Computed values

LaHTe in P-6m2, temperature: 900, bands: hse06, carriers: electrons, doping: 19 by AMSET without the carriers' screening of phonons (r²SCAN's bands fitted to HSE06's, with spin-orbit coupling) => AMSET-predicted Seebeck coefficient α at 900 K for 10¹⁹ cm⁻³ electron doping -289 uV/K, n-type PF_max at 900 K calculated with AMSET 16.3 μW/(cm K²), (S²σ)_max along the best-performing axis (n-type, T = 900 K, AMSET) 34.2 μW/(cm K²), AMSET n-type PF_best/PF_worst at 900 K and the optimal doping for the best axis 3.3, maximum n-type thermoelectric figure of merit at 900 K for an assumed κL 0.48
ZrPt8Al2 in Immm by r²SCAN => hyperbolic bandwidth 0.00 eV, average interband ε₂ between 800 and 2500 nm 36
Na3Sc3ZrS8 in R-3m by r²SCAN => Sc 3d orbital occupancy per atom 1.6, Zr 4d orbital occupancy per atom 2.5, S 3p orbital occupancy per atom 4.9, centroid of the occupied S 3p PDOS (E_VBM = 0) -2.02 eV
C18H17FO4 in P-1 by r²SCAN+rVV10 => energy above hull (E_hull) 249 meV per atom, E_coh per atom 5.00 eV atom⁻¹, ρ_calc 1.51 g cm⁻³
La2PdO4 in P4/ncc, at 300 K by r²SCAN => lattice contribution to the thermal conductivity along a within one grain of size 100 nm 4.0 W/(m K), b-axis κph within one 100 nm crystallite 4.0 W/(m K), phonon thermal conductivity in the c direction inside one 100 nm grain 4.5 W/(m K)
Pb4CdSeTe4 in Imm2, no. 44 by r²SCAN => Debye temperature derived from elastic moduli 161.4 K
AgInTeS4 in Imma by r²SCAN+SOC (remark: The undoped crystal's own electrons and holes change the coefficient by 10 μV/K or more up to 10¹⁸ per cm³ at 600 K and up to 10¹⁹ at 900 K, and the second set's often at heavier doping and lower temperature too. Those values, of which some even have their sign reversed, hang on the gap, and on giving electrons and holes the same relaxation time. r2SCAN usually makes a gap too narrow. HSE06 gives these bands a gap of 1.16 eV) => intrinsic a-axis conductivity normalised by the relaxation time τ at 600 K 0.0041 ×10¹⁸ per Ω m s, intrinsic a-axis conductivity normalised by the relaxation time τ at 900 K 0.089 ×10¹⁸ per Ω m s, intrinsic b-axis conductivity normalised by the relaxation time τ at 600 K 0.011 ×10¹⁸ per Ω m s, intrinsic b-axis conductivity normalised by the relaxation time τ at 900 K 0.26 ×10¹⁸ per Ω m s, undoped electrical conductivity over relaxation time along the c axis at 600 K 0.0042 ×10¹⁸ per Ω m s, undoped electrical conductivity over relaxation time along the c axis at 900 K 0.085 ×10¹⁸ per Ω m s
ZrTiTe3 in Cmc21 by r²SCAN+rVV10 => Vzz(Zr) -1.53 ×10²¹ V/m², quadrupole asymmetry parameter for zirconium 0.64, unsigned quadrupole coupling constant (QCC) of Zr 6.52 MHz, maximum zirconium nuclear quadrupole resonance (NQR) frequency 1.83 MHz, Vzz(Ti) -2.99 ×10²¹ V/m², quadrupole asymmetry parameter for titanium 0.50